DFT results

formula & space group & case & theory & remark & result \\
\hline
Mg3MnN3 & Cmcm & - & r2SCAN shifted to the HSE06 gap & - & long-wavelength refractive index 2.82; ε∞ 7.98; index of refraction at 589 nm 2.61; long-wavelength birefringence 0.629; birefringence Δn at 589 nm 0.501; direct absorption onset at α = 1 μm⁻¹ 1.67 eV \\
InBi3Ag4S8 & R-3m & - & HSE06 with spin–orbit coupling & - & Seebeck coefficient S (undoped, DOS scattering, 300 K) -163 uV/K; Seebeck coefficient S (undoped, DOS scattering, 600 K) -128 uV/K; Seebeck coefficient S (undoped, DOS scattering, 900 K) -113 uV/K \\
TiMn3Ag3S8 & R-3m & - & r2SCAN & - & number of 3p electrons per sulfur atom in filled states 4.8; occupied S 3p band centre relative to EF -3.50 eV \\
amorphous Mo–Ta–Si (50 at.% Mo, 18 at.% Ta and 32 at.% Si) & - & - & r2SCAN & a learned potential made the glass; this method failed its lab check & thermal conductivity at 600 K 9.16 W m-1 K-1 \\
Sc3LuO6 & R-3 & - & MACE-MPA-0 (machine-learned potential) & - & lowest Γ-point phonon frequency excluding acoustic modes (imaginary reported as negative) 112.6 cm-1 \\
SnGe3Pb6 & I-4m2 & - & HSE06 & - & calculated energy gap 0.00 eV \\
Al2CaSr5O8F2 & Fmm2 & H at an interstitial site & HSE06 & - & (+1/−1) charge transition level above the VBM 4.12 eV; (+1/−1) charge transition level below the CBM 1.88 eV \\
Cs3Cd2GeCl9 & P-3m1 & - & r2SCAN+rVV10 & - & average Cs Bader charge 0.88 e; average Cd Bader charge 1.22 e; average Ge Bader charge 1.22 e; average Cl Bader charge -0.70 e \\
Ga3Os & P4_2/mnm & at 9 GPa & LDA & - & calculated Eg (direct) 0.831 eV \\
ZnAgAu6Sr2 & C2/m & neutral vacant Sr site, 30-atom cell, from the pure elements & HSE06 & doubtful: it includes the strain energy of another functional's geometry & formation energy E_f 3.13 eV \\
cubic BaZrO3 (100) on ReO3-type UO3 (100) & - & - & r2SCAN+rVV10 & - & interface separation energy 1.52 J/m²; minimum interfacial distance 2.18 angstrom; potential step due to the interface dipole -3.62 eV \\
ZnYPTe & R-3m & - & r2SCAN+D3(BJ) & - & calculated energy gap 0.19 eV \\
m-hafnia & - & pair made of N replacing O and Ta replacing Hf & HSE06 & the host may rearrange around N_O–Ta_Hf(+5) & pairing energy (N_O[+4] + Ta_Hf[+1] -> (N_O–Ta_Hf)[+5], positive means attraction) -1.04 eV \\
ZnScMg2(100) slab & I4/mmm & 11.3 Å film & PBEsol & - & work function φ 3.69 eV \\
FeCu2F6 & P2_1/c & - & r2SCAN+U & - & C44 28.0 GPa; C55 23.1 GPa; C66 23.8 GPa; C15 0.7 GPa; C25 2.2 GPa; C35 2.9 GPa \\
RbSc2TlSe4 & P-6m2 & - & PET-OMAD-S (machine-learned potential) & - & lowest Γ-point phonon frequency excluding acoustic modes (imaginary reported as negative) 40.95 cm-1 \\
amorphous Ga–Si–Te (13 at.% Ga, 14 at.% Si and 73 at.% Te) & - & - & a learned potential & - & volumetric mass density 4.921 g/cm3; number of atoms per unit volume 27.921 atoms/nm³; mean coordination number (MCN) 2.656 \\
NiMg2Sc2 & I4/mmm & - & r2SCAN & - & absorption cross section per particle volume (C_abs/V) for a small sphere immersed in water, 400 to 700 nm 19 μm²/μm³; absorption cross section per particle volume (C_abs/V) for a small sphere immersed in water, 700 to 1350 nm 5.4 μm²/μm³ \\
Ba3As(11-20) slab & R-3m & 6.9 Å film & HSE06 & doubtful: it includes the strain energy of another functional's geometry & specific surface energy 0.40 J/m² \\
Pt5NiFe4 & P4/mmm & - & r2SCAN & - & Fe spin moment magnitude (with SOC) 3.28 μ_B; Ni spin moment magnitude (with SOC) 0.95 μ_B; Pt spin moment magnitude (with SOC) 0.39 μ_B; net spin moment with SOC 15.42 μB per formula unit \\
C6H5ClIN & P212121 & - & r2SCAN+rVV10 & - & formation enthalpy -0.03 eV per atom \\
Al2BaTe4 & P4/nbm & F replacing Te & r2SCAN+rVV10 with HSE06 band edges & - & number of unpaired electrons (q = +1) 0.00; number of unpaired electrons (q = 0) 1; number of unpaired electrons (q = -1) 0.00 \\
AlPSe2S2 & P1 & - & r2SCAN+rVV10 & - & bulk modulus K 28 GPa \\
SnHfS4 & I-4 & - & PET-OMat-S (machine-learned potential) & - & elastic stiffness c44 9.42 GPa; Poisson's ratio from the Hill-averaged bulk and shear moduli 0.225; polycrystalline longitudinal sound velocity 2.255 km s⁻¹; S-wave velocity of the polycrystalline material 1.343 km s⁻¹; ΘD (elastic) 140.4 K \\